CuCo5 (Cmmm)
functional: r²SCAN
volume of the unit cell (12 atoms): 131.3 Å³

LuInCr2O8 (P-3m1)
functional: optB88-vdW
volume of the unit cell (12 atoms): 203.3 Å³
volume per atom: 16.94 Å³